Simulation summary

formula; symmetry; method; remark; bulk/shear modulus ratio; longitudinal sound velocity [km/s]; transverse sound velocity [km/s]; mean sound velocity v_m [km/s]; Debye temperature T_D [K]; κ_ph,min [W/mK]; observed
InAl₂CrS₆; #15; DFT-r2SCAN; -; 2.03; 6.22; 3.39; 3.78; 414; 0.98; -
SrLa₂Pd₄Ge₄; #71; DFT-r2SCAN; metallic, and in good metals electrons carry most of the heat; 2.96; 4.20; 2.03; 2.28; 244; 0.59; -
Ag₂Au₂Ga₃; #12; DFT-r2SCAN; metallic, and in good metals electrons carry most of the heat; 4.04; 3.25; 1.40; 1.58; 179; 0.49; -
antimonselite (diantimony triselenide); -; r2SCAN+rVV10; -; 1.93; 2.48; 1.37; 1.53; 147; 0.30; Debye temperature 240 K (orthorhombic)
La₃AuSiS₇; #173; DFT-r2SCAN; -; 1.96; 4.68; 2.58; 2.87; 300; 0.67; -
La₄CoRh; #12; DFT-r2SCAN; metallic, and in good metals electrons carry most of the heat; 2.49; 2.46; 1.26; 1.41; 134; 0.28; -
VTe2; C2/m; r2SCAN+rVV10; metallic, and in good metals electrons carry most of the heat; 1.81; 3.13; 1.77; 1.97; 198; 0.42; -
Ca₃Sn; #176; DFT-r2SCAN; metallic, and in good metals electrons carry most of the heat; 1.39; 4.06; 2.46; 2.72; 256; 0.50; -
Ru₂TiGa; #123; DFT-r2SCAN; metallic, and in good metals electrons carry most of the heat; 2.22; 6.22; 3.30; 3.69; 456; 1.2; -
La₄AsTe₃; #166; r2SCAN+rVV10; metallic, and in good metals electrons carry most of the heat; 2.01; 4.02; 2.20; 2.45; 228; 0.46; -
Ca₂CoRu₃Ge₄; #115; DFT-r2SCAN; metallic, and in good metals electrons carry most of the heat; 1.96; 5.10; 2.81; 3.13; 359; 0.88; -
Eu₂SiO₃Cl₂; #87; DFT-r2SCAN; -; 2.61; 4.37; 2.20; 2.47; 278; 0.70; -
Ta₂IrB₂; #127; DFT-r2SCAN; metallic, and in good metals electrons carry most of the heat; 1.83; 5.81; 3.27; 3.64; 474; 1.3; -
SrY4Pd5; P4/mmm; DFT-r2SCAN; metallic, and in good metals electrons carry most of the heat; 2.68; 4.05; 2.02; 2.27; 240; 0.57; -
TeSe₃O₉; #9; DFT-r2SCAN; -; 1.13; 3.30; 2.10; 2.31; 279; 0.69; -
Mn₄(PO₄)₃; #9; r2SCAN+U; -; 3.09; 6.37; 3.03; 3.41; 445; 1.3; -
Cu₂HgSnTe₂S₂; #5; r2SCAN+rVV10; -; 2.82; 3.78; 1.85; 2.08; 211; 0.49; -
Bi4SeS2; R-3m; r2SCAN+rVV10; metallic, and in good metals electrons carry most of the heat; 2.18; 2.79; 1.49; 1.66; 161; 0.34; -
PtGeS₄; #12; r2SCAN+rVV10; -; 1.47; 4.01; 2.40; 2.65; 293; 0.68; -
MoGaAl4; P6322; DFT-r2SCAN; metallic, and in good metals electrons carry most of the heat; 1.29; 7.31; 4.52; 4.98; 599; 1.5; -
Bi4Mn3ScO12; C2; r2SCAN+U; -; 1.64; 4.72; 2.74; 3.04; 386; 1.0; -
Hf3PN6; Cmc21; DFT-r2SCAN; metallic, and in good metals electrons carry most of the heat; 2.08; 6.17; 3.34; 3.73; 494; 1.4; -
BaMg3In2; C2/m; DFT-r2SCAN; metallic, and in good metals electrons carry most of the heat; 2.15; 3.69; 1.98; 2.21; 214; 0.45; -
PtZnGa₂; #63; DFT-r2SCAN; metallic, and in good metals electrons carry most of the heat; 3.57; 3.81; 1.72; 1.94; 229; 0.63; -
Ir₅ZnGa₄; #123; DFT-r2SCAN; metallic, and in good metals electrons carry most of the heat; 2.56; 4.86; 2.46; 2.76; 343; 0.95; -
holmium oxide fluoride (HoOF); #166; DFT-r2SCAN; -; 2.11; 5.44; 2.93; 3.27; 417; 1.2; -
MnCo₂; #63; DFT-r2SCAN; metallic, and in good metals electrons carry most of the heat; 1.59; 6.28; 3.68; 4.08; 534; 1.5; -
bismuth nickel manganese oxide (Bi₂NiMnO₆); #15; r2SCAN+U; -; 1.92; 5.11; 2.83; 3.15; 413; 1.2; -
BaHgO₂; #166; DFT-r2SCAN; -; 4.83; 3.21; 1.29; 1.46; 151; 0.39; -
Mg5Ni4Ag; P4/mmm; DFT-r2SCAN; metallic, and in good metals electrons carry most of the heat; 1.90; 5.34; 2.97; 3.31; 403; 1.1; -
Ru₄Ir₅; #139; DFT-r2SCAN; metallic, and in good metals electrons carry most of the heat; 1.49; 6.15; 3.66; 4.05; 502; 1.3; -
Sr₃LaMn₄O₁₀; #6; r2SCAN+U; metallic, and in good metals electrons carry most of the heat; 1.61; 6.16; 3.59; 3.99; 506; 1.4; -